1. Sr2Pd4Sn3Sb (P-4m2): r2SCAN meta-GGA electronic density of states at the Fermi level N(E_F) 0.45 per eV per atom
2. cubic ZrRu(111)/orthorhombic InSbS3(001): r²SCAN+rVV10 closest atomic contact across the interface 2.31 Å, dipole potential step across the interface -0.98 eV
3. LaAcI5 (P21/m): r²SCAN+rVV10 nearest-neighbour bond length d(La–I) 3.29 Å, nearest-neighbour bond length d(Ac–I) 3.30 Å
4. Hf2TaSn (P4/mmm): r2SCAN meta-GGA average volume per atom 20.6 Å^3/atom
5. CuIn5Se8 (P-42m): r²SCAN+rVV10 electron effective mass in the ab plane 0.12 m_0, m_e* along c 0.15 m_0
6. HoYCr2O8 (F222): r²SCAN+U nearest-neighbour bond length d(Cr–O) 1.69 Å, nearest-neighbour bond length d(Ho–O) 2.29 Å, nearest-neighbour bond length d(Y–O) 2.30 Å
7. Mo4SSe5Te2 (Pm): rVV10 enthalpy of formation -0.51 eV/atom
8. Mn(BF4)2 (Pnma): HSE06 hybrid DFT largest magnitude of the magnetisation integrated over one Mn-centred atomic sphere 4.34 Bohr magnetons
9. Bi2AlS4Cl (C2/m), at 1.5 GPa: r2SCAN meta-GGA hole eff. mass (directional harmonic avg.) 0.613 m_0
10. SrGeS2 (Pmc21): r2SCAN meta-GGA F_vib(50 K) 31 meV atom⁻¹, F_vib(100 K) 27 meV atom⁻¹, F_vib(298 K) -23 meV atom⁻¹, F_vib(600 K) -158 meV atom⁻¹, F_vib(1000 K) -397 meV atom⁻¹
11. Ti3O3N2 (Cm), Ti interstitial: r²SCAN with HSE06 band edges unpaired electron count at charge +4 0.00, unpaired electron count at charge +3 1
12. Sc2NiCu (Amm2): r2SCAN meta-GGA average volume per atom 16.9 Å^3/atom
13. GaN, Si dopant on a Ga site paired with a Si dopant on a Ga site: HSE06 hybrid DFT (remark: shallow levels aren't counted) only stable charge state 2 e
14. epsilon-TeI4: SCAN average volume per atom 44.3 Å^3/atom
15. NaAg3Ge2O6 (P6322): r2SCAN meta-GGA compression modulus 142 GPa
16. NaGaAs (C2/m), shear strain of +2.25% between the [001] and [010] directions: r2SCAN meta-GGA (remark: without LO-TO splitting) highest-frequency Γ mode without LO–TO splitting 263 cm-1
17. gamma-TiAl (P4/mmm), -1% uniaxial strain along [001]: EAM (force field) lowest ω_opt(Γ) (< 0 if imaginary) 279.6 cm-1
18. La5GaTe4 (I4/m): r²SCAN+rVV10 magnetic moment per atom 0.00 μB per atom
19. NiZrSe5 (Pnma): r²SCAN+rVV10 average volume per atom 22.6 Å^3/atom
20. monoclinic WO3 (P21/c), evaluated at temperature T = 300 K: r2SCAN meta-GGA cubic anharmonic force as a percentage of the harmonic force at classical thermal displacements 13, four-phonon share of heat-carrying phonon scattering in per cent 9, Wigner coherence term as a percentage of total κ_L 11
21. KBiCu2S3 (P-1): r2SCAN meta-GGA enthalpy of formation -0.59 eV/atom
22. CaZn2GaGe (Imm2): r2SCAN meta-GGA (remark: metallic, and in good metals electrons carry most of the heat) B/G 1.51, v_l 4.75 km s⁻¹, S-wave velocity V_S 2.82 km s⁻¹, average sound speed v_avg 3.12 km s⁻¹, Debye characteristic temperature 349 K, theoretical minimum κ_L 0.82 W/m·K
23. Ti3NbB4 (Amm2): r2SCAN meta-GGA average volume per atom 10.8 Å^3/atom
24. CaSb2Te4 (R-3m), wavelength: 850, thickness: 1500, diameter: 30, bias: 3, gap: HSE06, bands: hse06, electron mobility: 120, hole mobility: 36: a device simulation on DFT inputs (remark: with an input set by hand) photodiode electron mobility μ_n 120.0 cm2/V·s, hole mobility in the photodiode 36.0 cm2/V·s